r2SCAN run on LaCu6Zn6 in No. 71 finished: width of the hyperbolic region = 0.00 eV, average interband dielectric loss factor ε″ over the 800–2500 nm band = 58
r2SCAN run on Y3CBi in No. 127 finished: width of the hyperbolic region = 0.00 eV, average interband dielectric loss factor ε″ over the 800–2500 nm band = 24
r2SCAN run on Sr3Pd2Sn9 in No. 71 finished: width of the hyperbolic region = 0.00 eV, average interband dielectric loss factor ε″ over the 800–2500 nm band = 45
r²SCAN+rVV10 run on Ag2BiAsTe4 in No. 10 finished: width of the hyperbolic region = 0.00 eV, average interband dielectric loss factor ε″ over the 800–2500 nm band = 20
r2SCAN run on SrRh5As2 in No. 71 finished: width of the hyperbolic region = 0.00 eV, average interband dielectric loss factor ε″ over the 800–2500 nm band = 42
r²SCAN+rVV10 run on La3ZnO in Imma finished: width of the hyperbolic region = 0.00 eV, average interband dielectric loss factor ε″ over the 800–2500 nm band = 38
r2SCAN run on Ga3Al in No. 139 finished: width of the hyperbolic region = 0.00 eV, average interband dielectric loss factor ε″ over the 800–2500 nm band = 83
r²SCAN+rVV10 run on Au2BiSb in Pmmn finished: width of the hyperbolic region = 0.00 eV, average interband dielectric loss factor ε″ over the 800–2500 nm band = 41
r2SCAN run on LaCu4Al6 in No. 187 finished: width of the hyperbolic region = 0.00 eV, average interband dielectric loss factor ε″ over the 800–2500 nm band = 47
r2SCAN run on Ba2Ag5Ga5 in Amm2 finished: width of the hyperbolic region = 0.00 eV, average interband dielectric loss factor ε″ over the 800–2500 nm band = 41
r2SCAN run on SrCu3 in No. 59 finished: width of the hyperbolic region = 0.24 eV, average interband dielectric loss factor ε″ over the 800–2500 nm band = 24
r2SCAN run on Y4Rh2Ir in No. 166 finished: width of the hyperbolic region = 0.00 eV, average interband dielectric loss factor ε″ over the 800–2500 nm band = 33
r2SCAN run on Sr3Ni3Cu in No. 63 finished: width of the hyperbolic region = 0.00 eV, average interband dielectric loss factor ε″ over the 800–2500 nm band = 28
r²SCAN+rVV10 run on La3P2Te in No. 71 finished: width of the hyperbolic region = 0.00 eV, average interband dielectric loss factor ε″ over the 800–2500 nm band = 0.54
r²SCAN+rVV10 run on AgPtTe4 in No. 10 finished: width of the hyperbolic region = 0.00 eV, average interband dielectric loss factor ε″ over the 800–2500 nm band = 46
r2SCAN run on Hf2RhAu in No. 123 finished: width of the hyperbolic region = 0.00 eV, average interband dielectric loss factor ε″ over the 800–2500 nm band = 40
r2SCAN run on Ca2AgAu in Amm2 finished: width of the hyperbolic region = 0.00 eV, average interband dielectric loss factor ε″ over the 800–2500 nm band = 27
r2SCAN run on RhInSn2 in No. 63 finished: width of the hyperbolic region = 0.00 eV, average interband dielectric loss factor ε″ over the 800–2500 nm band = 38
r2SCAN run on Ta5Mo in No. 10 finished: width of the hyperbolic region = 0.00 eV, average interband dielectric loss factor ε″ over the 800–2500 nm band = 38
r2SCAN run on YZrCu6 in No. 25 finished: width of the hyperbolic region = 0.00 eV, average interband dielectric loss factor ε″ over the 800–2500 nm band = 40
r2SCAN run on Ni4Si in I4/m finished: width of the hyperbolic region = 0.00 eV, average interband dielectric loss factor ε″ over the 800–2500 nm band = 45
r2SCAN run on ScPt2Cu in No. 47 finished: width of the hyperbolic region = 0.00 eV, average interband dielectric loss factor ε″ over the 800–2500 nm band = 27
r2SCAN run on Zr2RhSi in No. 26 finished: width of the hyperbolic region = 0.00 eV, average interband dielectric loss factor ε″ over the 800–2500 nm band = 43
r2SCAN run on Ba2Rh5Sn4 in No. 69 finished: width of the hyperbolic region = 0.00 eV, average interband dielectric loss factor ε″ over the 800–2500 nm band = 33